DFT (PBEsol) predicts that Cr2Ge2STe3 in R3m has a unit cell volume (hexagonal axes, 24 atoms) of 528.1 Å³.
DFT (PBEsol) gives CrCoAl in No. 107 a conventional cell volume of 68.90 Å³ and a number of atoms in the cell of 6.
HSE06 hybrid DFT predicts that CaSnP2 in I-42d has a cell volume V (16 atoms) of 434.1 Å³.
DFT (PBE) gives cadmium antimonide in No. 61 a volume of the unit cell of 484.4 Å³ and a number of atoms in the cell of 16.
DFT (PBEsol) predicts that Ru2P in Pnma has a cell volume of 154.8 Å³ and a number of atoms in the cell of 12.
PET-MAD-S 1.6 (machine-learned potential) gives wurtzite zinc sulfide in No. 186 a unit cell volume of 78.44 Å³ and a number of formula units Z of 2.
optB88-vdW predicts that WMoTe4 in Pmmn has a unit-cell volume of 328.8 Å³ and a number of atoms in the cell of 12.
AM05 gives Pt$_2$CuIn in No. 47 a unit-cell volume (Z = 1) of 60.18 Å³.
r2SCAN meta-GGA predicts that grossite calcium dialuminate has a unit cell volume (Z = 4) of 596.2 Å³ and a volume per atom of 12.42 Å³.
r2SCAN+rVV10 predicts that Ca$_2$Bi$_2$O$_5$ in No. 2 has a unit cell volume of 874.8 Å³ and a number of atoms in the cell of 54.
rVV10 gives Zr$_2$Al$_3$Ni in No. 166 a unit cell volume (hexagonal axes, Z = 3) of 302.0 Å³.
HSE06 hybrid DFT predicts that ordered SrZnIn$_{0.5}$Ga$_{2.5}$ in No. 5 has a volume of the conventional unit cell of 435.6 Å³ and a number of atoms in the cell of 20.